First-principles data

r2SCAN+rVV10 predicts that La5IrSe4 (I4/mmm, #139) has a ratio of absorption cross-section to particle volume for a small sphere suspended in water at wavelengths of 400 to 700 nm of 16 μm²/μm³ and a ratio of absorption cross-section to particle volume for a small sphere suspended in water at wavelengths of 700 to 1350 nm of 18 μm²/μm³.